First-principles data

crystal; space group; case; method; remark; result
MgBe2S3; Imm2; temperature: 300, grain: 20; Boltzmann equation in r2SCAN; -; "average lattice thermal conductivity at room temperature from the Boltzmann transport equation with r2SCAN 32.21 W/m·K; r2SCAN BTE phonon thermal conductivity κ_ph in the direction of poorest heat conduction at room temperature 27.09 W/m·K; highest-to-lowest directional ratio of lattice thermal conductivity κ_l at room temperature obtained by solving the BTE with r2SCAN force constants 1.47; mean relative spectral width of the phonon modes at room temperature from Boltzmann transport theory at the r²SCAN level 0.60 %; off-diagonal share of the lattice thermal conductivity at room temperature from r2SCAN Boltzmann transport 0.56 %; mean phonon thermal conductivity κ_ph at room temperature and 20 nm grain size calculated with the r2SCAN functional 8.1 W/m·K"
MgFeTi₄O₁₀; Amm2; temperature: 300; Boltzmann equation in r2SCAN; without scattering by spins; "average lattice thermal conductivity at room temperature from the Boltzmann transport equation with r2SCAN 6.81 W/m·K; r2SCAN BTE phonon thermal conductivity κ_ph in the direction of poorest heat conduction at room temperature 6.06 W/m·K; highest-to-lowest directional ratio of lattice thermal conductivity κ_l at room temperature obtained by solving the BTE with r2SCAN force constants 1.26"
Ge₄WO₁₁; P1̄; temperature: 300; Boltzmann equation in r2SCAN; -; "average lattice thermal conductivity at room temperature from the Boltzmann transport equation with r2SCAN 13.88 W/m·K; minimum over directions of the r2SCAN lattice thermal conductivity (LTC) at room temperature 9.60 W/m·K; highest-to-lowest directional ratio of lattice thermal conductivity κ_l at room temperature obtained by solving the BTE with r2SCAN force constants 1.80; mean relative spectral width of the phonon modes at room temperature from Boltzmann transport theory at the r²SCAN level 1.03 %; off-diagonal share of the lattice thermal conductivity at room temperature from r2SCAN Boltzmann transport 4.09 %"